Computed values

compound; system; functional; remark; trap level E_t − E_v (2+/0) [eV]; trap depth E_c − E_t (2+/0) [eV]; trap level E_t − E_v (0/−) [eV]; trap depth E_c − E_t (0/−) [eV]; trap level E_t − E_v (−/2−) [eV]; trap depth E_c − E_t (−/2−) [eV]
β-Li3PO4; Li-site Pm, 2a (0, 0.16, 0); DFT-HSE06; 4f levels left out; 5.20; 2.81; 7.28; 0.73; 7.39; 0.62